Calculated properties

| Crystal | Symmetry | Method | Remark | Result |
|---|---|---|---|---|
| rock-salt GeSe | - | rev-vdW-DF2 | - | volume of the unit cell 179.3 Å³; number of formula units Z 4; volume per atom 22.41 Å³ |
| Al2InF9 | P4/mmm, #123 | PBEsol | doubtful | unit cell volume (Z = 1) 167.8 Å³; volume per atom 13.98 Å³ |
| AlZn2Hf | P4/mmm, #123 | r²SCAN | - | cell volume V 64.32 Å³; number of formula units Z 1 |
| TiSiC2 | R3m, #160 | AM05 | - | volume of the conventional unit cell (hexagonal axes, Z = 3) 138.9 Å³ |
| B8 AlP | - | r²SCAN | - | volume of the unit cell 63.96 Å³; number of atoms in the cell 4 |
| Sn3TlSrRb3 | Cmc2_1, #36 | r²SCAN | - | cell volume V (32 atoms) 1397 Å³ |
| TiBaO3 | P4_1, #76 | r²SCAN | - | unit cell volume 260.4 Å³; number of formula units Z 4 |
| Pb5SnSi2 | P3m1, #156 | r²SCAN | - | unit cell volume 279.3 Å³; number of formula units Z 1; volume per atom 34.91 Å³ |
| K4Na2LiAl3Ge2O12 | P1 | r²SCAN | - | conventional cell volume 335.5 Å³; number of formula units Z 1; volume per atom 13.98 Å³ |
| In3P2Sb | P31m, #157 | PET-OMAD-S (machine-learned potential) | - | unit cell volume (12 atoms) 338.2 Å³ |
| Rh6TaSb | Cmmm, #65 | r²SCAN | - | unit cell volume 507.8 Å³; number of atoms in the cell 32 |
| Ti2Li4SiGeO10 | P-4m2, #115 | SevenNet-l3i5 (machine-learned potential) | - | cell volume V 195.0 Å³; number of formula units Z 1 |